According to G0W0+BSE, palmierite-type Nb<sub>2</sub>Ba<sub>3</sub>O<sub>8</sub> has a lowest direct exciton binding energy of 1.133 eV, an energy of the first bright exciton of 5.554 eV and a refractive index n at 589 nm with electron-hole interaction of 1.956.
According to HSE06+BSE, cristobalite-type GeO<sub>2</sub> in #92 ((110) plane strained biaxially by +1%) has a lowest direct exciton binding energy of 0.900 eV and a refractive index n at 589 nm with electron-hole interaction of 1.768. Measurements on unstrained GeO2 (amorphous) find a refractive index of 1.607 (at 589 nm).